Computed values

Task: estimate the HSE06+D3 result for triclinic SeTe2 (P1) (+0.5% biaxial strain in the (001) plane).
Answer: longest Se–X distance (X = first-shell neighbor) 2.593 Å and strain perpendicular to the (001) plane 0.072 %